## palladium silicide (112̄1) deposited on yttrium scandate (110)
r2SCAN+rVV10 with HSE06 band edges results
remark: this method failed a lab check: a barrier's change between two metals on one substrate
electron barrier: 3.08 eV
hole barrier: 3.22 eV

## nickel(111) on top of tungsten trioxide (1̄01)
r2SCAN+rVV10 with HSE06 band edges results
electron barrier: 0.01 eV

## tellurium substituting for arsenic at the Pd(001)/GaAs(001) interface, 1.56×10¹⁴/cm²
HSE06 results
remark: a lone dopant may differ; an idealized interface; the same calculation in r2SCAN failed its lab check on Si and Ge
electron barrier: 0.64 eV
hole barrier: 0.71 eV

## gold(110) contact to single-layer tin diselenide
r2SCAN+rVV10 with HSE06 band edges results
remark: this method failed a lab check: a barrier's change between two contacts, against spectra
electron barrier: 0.041 eV
hole barrier: 1.394 eV

## ErMg(100) deposited on lanthanum disilicate (011)
r2SCAN+rVV10 with HSE06 band edges results
remark: this method failed a lab check: a barrier's change between two metals on one substrate; 4f levels left out
electron barrier: 1.68 eV
hole barrier: 5.27 eV

## europium contact to In₂AsP(110)
r2SCAN with HSE06 band edges results
remark: this method failed a lab check: a barrier's change between two contacts on one III–V crystal; this method failed a lab check: a barrier's change between two nitrides or other such compounds on Si or Ge
electron barrier: 0.05 eV
hole barrier: 0.70 eV

## PdSn₃ contact to indium phosphide (001)
r2SCAN with HSE06 band edges results
remark: this method failed its lab check
electron barrier: 0.43 eV
hole barrier: 0.91 eV

## Fm-3m Au(111) on Pbam Bi2Al4O9(010)
r2SCAN+rVV10 with HSE06 band edges results
remark: this method failed a lab check: a barrier's change between two metals on one substrate
electron barrier: 1.64 eV
hole barrier: 2.22 eV